{"formula": "TaWCu₂", "sg": "#6", "xc": "OFR2", "unit cell volume [Å³]": 56.28, "number of atoms in the cell": 4}
{"formula": "beta-PtTi", "xc": "GGA-PBE", "unit cell volume [Å³]": 32.14, "number of atoms in the cell": 2, "volume per atom [Å³]": 16.07}
{"formula": "ZrHf2SeS5", "sg": "Cm", "xc": "rev-vdW-DF2", "volume of the conventional unit cell [Å³]": 407.5, "number of atoms in the cell": 18}
{"formula": "NdNbB2S", "sg": "P3m1", "xc": "GGA-PBE", "conventional cell volume (Z = 1) [Å³]": 70.65}
{"formula": "Cu₂Sc₂O₅", "sg": "#33", "xc": "r²SCAN+U+rVV10", "unit cell volume (Z = 4) [Å³]": 400.0}
{"formula": "PtNi₂Al₃", "sg": "#123", "xc": "BEEF-vdW", "unit cell volume [Å³]": 78.56, "number of formula units Z": 1}
{"formula": "Ta3CrW2C3", "sg": "P3m1", "xc": "MACE-MPA-0 (machine-learned potential)", "unit-cell volume [Å³]": 114.7, "number of atoms in the cell": 9, "volume per atom [Å³]": 12.75}
{"formula": "HfSi₄CGe₄", "sg": "#160", "xc": "DFT-LDA", "unit cell volume (hexagonal axes) [Å³]": 567.5, "number of atoms in the cell": 30}
{"formula": "RbSnBi", "sg": "#122", "xc": "r²SCAN", "volume of the unit cell (Z = 16) [Å³]": 1899}
{"formula": "HfNiGa", "sg": "#189", "xc": "GGA-PBEsol", "conventional cell volume [Å³]": 134.0, "number of formula units Z": 3}
{"formula": "La₂Cu₂Ti₃O₁₀", "sg": "#64", "xc": "HSE", "conventional cell volume (Z = 4) [Å³]": 850.7, "volume per atom [Å³]": 12.51}
{"formula": "epsilon-Ti2N", "sg": "P42/mnm", "xc": "SevenNet-l3i5 (machine-learned potential)", "volume of the conventional unit cell [Å³]": 74.69, "number of atoms in the cell": 6, "volume per atom [Å³]": 12.45}
{"formula": "PtPdTe₄", "sg": "#14", "xc": "DFT-LDA", "cell volume [Å³]": 286.1, "number of formula units Z": 2}
{"formula": "Ba₂MnCrP₄O₁₄", "sg": "#1", "xc": "HSE", "unit cell volume (22 atoms) [Å³]": 295.9}
{"formula": "Mg4Te3S", "sg": "P-43m", "xc": "GGA-PBEsol", "unit cell volume [Å³]": 242.4, "number of atoms in the cell": 8}
{"formula": "ThHf₂N₂", "sg": "#166", "xc": "r²SCAN", "cell volume (hexagonal axes) [Å³]": 242.7, "number of formula units Z": 3}
{"formula": "Au₂CdSiS₂Se₂", "sg": "#42", "xc": "MACE-MPA-0 (machine-learned potential)", "unit cell volume (32 atoms) [Å³]": 775.3}
{"formula": "Zr₂WRh", "sg": "#123", "xc": "rSCAN", "unit cell volume (Z = 1) [Å³]": 72.32}
{"formula": "EuH₂", "sg": "#62", "xc": "r²SCAN+rVV10", "unit cell volume [Å³]": 157.2, "number of atoms in the cell": 12}
{"formula": "Lu₃Pt", "sg": "#62", "xc": "r²SCAN", "unit cell volume (16 atoms) [Å³]": 404.2}
{"formula": "WB₄", "sg": "#194", "xc": "r²SCAN", "volume of the conventional unit cell (10 atoms) [Å³]": 82.60}
{"formula": "Sc₃Pt₂Ag", "sg": "#123", "xc": "MACE-MPA-0 (machine-learned potential)", "volume of the unit cell (6 atoms) [Å³]": 112.2, "volume per atom [Å³]": 18.71}
{"formula": "Ba₄BiAsO", "sg": "#107", "xc": "r²SCAN+rVV10", "unit-cell volume [Å³]": 491.3, "number of formula units Z": 2}
{"formula": "SnSiSe₄", "sg": "#216", "xc": "GGA-PBE", "cell volume [Å³]": 1532, "number of formula units Z": 4}